Crystal  Symmetry  Functional  Remark  Result
Bi(SO4)F  C2221  HSE06  -  magnetic moment 0.00 μB/formula unit
LiPuCl5  C2/c, No. 15  r²SCAN+U  -  net magnetic moment 4.00 μB per formula unit
Ta2CrN3  P-6, No. 174  PBE  another spin order may be lower  total magnetic moment per formula unit 1.21 μB
TlCuTe2  I-42d  r²SCAN  -  total spin moment 0.00 μB/formula unit
Cs3Sb2Cl9  R3m  r²SCAN+rVV10  -  net magnetic moment 0.00 μB per formula unit
K2Mn3S4  P2/c, No. 13  r²SCAN  -  magnetic moment 0.00 μB per formula unit
Na3AlF6  P2_1/c, No. 14  PBE  -  net moment m per formula unit 0.00 Bohr magnetons
NiSnBr6  R3, No. 146  PW91  another spin order may be lower  total spin moment per formula unit 2.0 μB